Calculations on Co₂GePd₂Si (P4mm, tetragonal) with TM (remark: another spin order may be lower) yield a total spin moment of 1.84 μB/formula unit.
With GGA-PBE, we obtain for KCrS2 (R-3m) a total spin moment of 3.0 μB/formula unit.
Calculations on CsFO₅Ta₂ (P4₁2₁2, tetragonal) with r²SCAN yield a total spin moment of 0.00 μB/formula unit.
Calculations on Li₁₀O₇Pd₂ (I4̄m2, tetragonal) with r²SCAN yield a total spin moment of 0.00 μB/formula unit.
With r²SCAN, we obtain for MnRhIr4 (C2/m) a total spin moment of 0.00 μB/formula unit.
With r²SCAN, we obtain for GaLiO₆Pd₂ (P3̄1m, trigonal) a total spin moment of 0.00 μB/formula unit.
With r²SCAN, we obtain for Fe₃Ta₂Zr (P4/mmm, tetragonal) a total spin moment of 1.28 μB/formula unit.
Calculations on Heusler GaNi₂Ti with r²SCAN yield a total spin moment of 0.00 μB/formula unit.
With HSE, we obtain for chalcopyrite LiInTe2 (I-42d) a total spin moment of 0.00 μB/formula unit.
Calculations on CrCs₄S₂Se₂ (C2, monoclinic) with vdW-DF2 (remark: another spin order may be lower) yield a total spin moment of 2.00 μB/formula unit.
Calculations on IrWO5 (Pm) with r²SCAN yield a total spin moment of 0.00 μB/formula unit.
With r²SCAN, we obtain for ThCr2Si2-type As₂BaCo₂ a total spin moment of 0.00 μB/formula unit.